Simulation summary

cubic perovskite cesium calcium bromide, uniaxial [001] strain of -0.5%; r2SCAN+D3(BJ); E_strain 0.170 meV per atom; tension-positive uniaxial stress -0.258 GPa
SrCeP₂ (space group R3̄m); r2SCAN+rVV10; calculated smallest direct gap 0.89 eV
A-site-ordered perovskite YCu₃V₄O₁₂(211); r2SCAN; surface energy per unit area 1.12 J/m2
As₃Se₂ (space group R3̄m); r2SCAN; electrical resistivity along the a axis at 300 K 57 μΩ cm; electrical resistivity along the c axis at 300 K 110 μΩ cm
ST12 germanium, biaxial ε_∥ = +1.5%, (100) plane; GFN1-xTB (tight binding); E_strain 3.664 meV per atom; mean biaxial stress (tension positive) 1.699 GPa
Mg₃Sn(CO₃)₄ (space group R32); r2SCAN; formation enthalpy -1.98 eV atom⁻¹
NaIrH₂Cl₈ (space group C2/m); r2SCAN+rVV10; modulus of the Ir atomic spin moment with SO coupling 0.70 μB
tetragonal TaP (001)/cubic GeTe (100); r2SCAN+rVV10 with HSE06 band edges (remark: this method failed a lab check: a barrier's change between two metals on one substrate); n-type barrier height 0.22 eV; p-type barrier height 0.07 eV